Calculated properties

Task: estimate the DFT (PBEsol) result for the Mn-Rh compound MnRh2 in #12 (remark: not the ground state).
Answer: longitudinal wave velocity of the polycrystalline aggregate 5.895 km s⁻¹, S-wave velocity of the polycrystalline material 3.414 km s⁻¹ and θD from elastic constants 478.8 K

Task: estimate the r2SCAN meta-GGA result for Mg2AlB6 in R-3m.
Answer: longitudinal wave velocity of the polycrystalline aggregate 11.04 km s⁻¹, S-wave velocity of the polycrystalline material 6.815 km s⁻¹ and θD from elastic constants 1075 K

Task: estimate the PET-OMat-S (machine-learned potential) result for Cr4RhPt in F-43m.
Answer: longitudinal wave velocity of the polycrystalline aggregate 5.705 km s⁻¹, S-wave velocity of the polycrystalline material 3.008 km s⁻¹ and θD from elastic constants 430.7 K

Q: What does DFT (PBEsol) give for ZrV2GaN (zirconium vanadium gallium nitride) in #63?
A: The longitudinal wave velocity of the polycrystalline aggregate is 6.153 km s⁻¹, the S-wave velocity of the polycrystalline material is 3.271 km s⁻¹ and the θD from elastic constants is 460.8 K.

Q: What does HSE06 hybrid DFT give for In3Sc6PN2 in #12?
A: The longitudinal wave velocity of the polycrystalline aggregate is 5.908 km s⁻¹, the S-wave velocity of the polycrystalline material is 3.469 km s⁻¹ and the θD from elastic constants is 432.1 K.

Task: estimate the DFT (PBEsol) result for the Ti-Cr-Mo compound TiCrMo in #74.
Answer: longitudinal wave velocity of the polycrystalline aggregate 6.396 km s⁻¹, S-wave velocity of the polycrystalline material 3.071 km s⁻¹ and θD from elastic constants 419.4 K

Task: estimate the DFT-LDA result for Ga2ZnIr2Co2Fe in #123 (periodic 2/2 multilayer).
Answer: longitudinal wave velocity of the polycrystalline aggregate 5.400 km s⁻¹, S-wave velocity of the polycrystalline material 2.796 km s⁻¹ and θD from elastic constants 406.5 K

Q: What does PET-OMAD-S (machine-learned potential) give for Al5Ga3P4As4 in Cm?
A: The longitudinal wave velocity of the polycrystalline aggregate is 5.549 km s⁻¹, the S-wave velocity of the polycrystalline material is 3.056 km s⁻¹ and the θD from elastic constants is 361.8 K.

Task: estimate the vdW-DF3-opt1 result for TiMnIrGe in F-43m.
Answer: longitudinal wave velocity of the polycrystalline aggregate 5.687 km s⁻¹, S-wave velocity of the polycrystalline material 2.971 km s⁻¹ and θD from elastic constants 418.8 K

Task: estimate the DFT (PBEsol) result for Mn3FeZn2Al2 in Fmmm.
Answer: longitudinal wave velocity of the polycrystalline aggregate 6.061 km s⁻¹, S-wave velocity of the polycrystalline material 3.418 km s⁻¹ and θD from elastic constants 487.0 K

Task: estimate the GFN1-xTB (tight binding) result for the W-Rh compound WRh7 in #225.
Answer: longitudinal wave velocity of the polycrystalline aggregate 5.183 km s⁻¹, S-wave velocity of the polycrystalline material 2.802 km s⁻¹ and θD from elastic constants 382.5 K

Q: What does PET-OMat-S (machine-learned potential) give for the Mg-Mn-Rh compound MgMnRh2 in #225 (remark: not the ground state)?
A: The longitudinal wave velocity of the polycrystalline aggregate is 5.121 km s⁻¹, the S-wave velocity of the polycrystalline material is 2.650 km s⁻¹ and the θD from elastic constants is 364.4 K.